{"compound": "hexagonal Hf(101̄0) on a monoclinic Bi₂In₄S₉(100) substrate", "method": "r²SCAN+rVV10", "shortest distance across [Å]": 2.37, "interface dipole [eV]": -1.07}
{"compound": "Ga₃AgSc₂", "space_group": "P3m1", "method": "MACE-MPA-0 (machine-learned potential)", "lowest optical phonon at the zone centre (negative if imaginary) [cm⁻¹]": 94.32}